formula; symmetry; functional; result
Mg3Ir4Fe; P4/mmm; PBEsol; "unit cell volume 112.6 Å³; number of formula units Z 1; volume per atom 14.08 Å³"
MnSeO4; Cmcm; HSE06; cell volume V (Z = 4) 322.8 Å³